Computed values

Sc2VCo3 (R-3m, #166) by r2SCAN -> λ at the reflectance dip 610 nm, reflectance at the dip minimum 55 %
HfZrMoSe6 (R3, #146) by TPSS (remark: doubtful) -> refractive index n (λ = 589 nm) 2.305, 589 nm extinction coefficient 1.959
Ta3Nb5Au2 (Amm2, #38), at 4 gigapascals by HSE06 -> average DOS within approximately ±0.2 eV of the Fermi level 0.687 states/eV per atom
Sr4Zn3In (Pmm2, #25) by r2SCAN -> E_f -0.27 eV per atom
Mg2HgS3 (Fdd2, #43), Al_{Mg} center, Wyckoff site 8a, (x, y, z) = (0, 0, 0), atomic chemical potentials minimizing the defect formation energy by r²SCAN with HSE06 band edges (remark: further charges may be stable) -> defect formation energy with EF halfway between the VBM and CBM -0.36 eV
V2Zn2C (R-3m, #166) by PET-OMat-S (machine-learned potential) -> E_f -0.28 eV per atom
GaAl5N5P (P3m1, #156) by MACE-MPA-0 (machine-learned potential) -> lowest optical phonon frequency at Γ (imaginary shown as negative) 73.21 cm^-1
Pd7Al3 (C2/m, #12), (110) surface, 7.7 Å thick film by HSE06 (remark: doubtful: it includes the strain energy of another functional's geometry) -> surface energy per unit area 1.64 J m-2
BaHo4Si5O17 (P21/m) by r2SCAN -> me* (DOS) 0.48 mₑ, effective density of states in the conduction band at 300 K 8.2e+18 cm⁻³, E_CB2 − E_CB1 0.25 eV, mh 15 mₑ, hole density-of-states effective mass 13 mₑ, effective DOS Nv (T = 300 K) 1.1e+21 cm⁻³
PbCrVO5 (C2/c, #15) by r²SCAN+U -> effective mass of electrons 1.80 mₑ
CeIr3B2 (P6/mmm, #191) by r2SCAN -> Ce 5d partial density of states at the Fermi level per eV per Ce atom 0.11, Ce 4f partial density of states at the Fermi level per eV per Ce atom 0.53, Ir 5d partial density of states at the Fermi level per eV per Ir atom 0.36, B 2p partial density of states at the Fermi level per eV per B atom 0.12
Ag2TiTeO6 (R3, #146) by HSE06 -> calculated band gap Eg 2.40 eV
Pb4CdSe3Te2 (R-3m, #166) by optB88-vdW (remark: doubtful: it includes the strain energy of another functional's geometry) -> E_f -0.50 eV per atom
CaP (P-62m, #189), As_{P} center, 4h site at (1/3, 2/3, 0.2) by r²SCAN with HSE06 band edges -> (-1/0) CTL above the VBM 0.97 eV, (-1/0) CTL below the CBM 0.03 eV
C3H10BF4N (P21/m, #11) by r²SCAN+rVV10 -> elastic modulus c11 23.7 GPa, elastic modulus c12 10.3 GPa, elastic modulus c13 12.7 GPa, elastic modulus c22 28.2 GPa, elastic modulus c23 8.2 GPa, elastic modulus c33 37.2 GPa
HfZrMoRh (F-43m, #216) by r²SCAN+rVV10 -> average DOS within approximately ±0.2 eV of the Fermi level 0.768 states/eV per atom, avg. Fermi velocity vF 4.184 10⁵ m/s